Computed values

crystal  space group  method  result
ordered Sn0.25Si0.25Ge0.5  P-4m2  PET-OMat-S (machine-learned potential)  cell volume V (4 atoms) 102.7 Å³
ordered ZnS0.5Te0.5  R3m  PET-MAD-S 1.6 (machine-learned potential)  cell volume V (hexagonal axes, 24 atoms) 574.4 Å³
Heusler GaPd2Li  -  DFT-PBEsol  cell volume V (Z = 4) 212.3 Å³
AlGa2BAs4  P3m1  DFT-PBEsol  cell volume V (Z = 1) 163.6 Å³